1. TiZrPb₂O₆ (space group I4mm): DFT-r2SCAN (remark: signs depend on the cell's orientation) SHG tensor component d31 -11.7 pm/V, SHG tensor component d33 -1.84 pm/V
2. NiAl₂P₂S₈ (space group C2/m): r²SCAN+rVV10 maximum local magnetic moment 1.41 μ_B, spontaneous magnetization 0.00 T, energy gain of the FM state over the most stable alternative spin configuration -28 meV per magnetic atom
3. wurtzite HgTe: HSE06+D3 magnetization M 0.00 μB per atom
4. NdPt₂(110)/K₂SnCl₆(110) stack: r²SCAN+rVV10 with HSE06 band edges (remark: this method failed a lab check: a barrier's change between two metals on one substrate; 4f levels left out) Φ_Bn 0.03 eV, Φ_Bp 3.67 eV
5. AlAuTa (space group P6₃/mmc): HSE12 lowest ω_opt(Γ) (< 0 if imaginary) 59.96 cm⁻¹
6. Be₂SiO₄ (space group R3̄): vdW-DF3-opt2 C33 383 GPa, C44 84.1 GPa, C66 88.8 GPa [experiment: C33 391 GPa (phenacite, single crystal, 298 K), C44 91.4 GPa (phenacite, single crystal, 298 K)]
7. SrBaTe₂ (space group R3m): DFT-PBEsol C13 21.16 GPa, C33 67.48 GPa, C44 21.91 GPa, ν_H 0.274, longitudinal wave velocity of the polycrystalline aggregate 3.321 km/s, polycrystalline shear wave velocity 1.852 km/s
8. Rh₅Zr₃ (space group Cmmm): DFT-r2SCAN Zr 4d PDOS per atom integrated over occupied states 2.8, band center ε_4d − E_F of occupied Zr states -3.03 eV, Rh 4d PDOS per atom integrated over occupied states 8.3, band center ε_4d − E_F of occupied Rh states -2.75 eV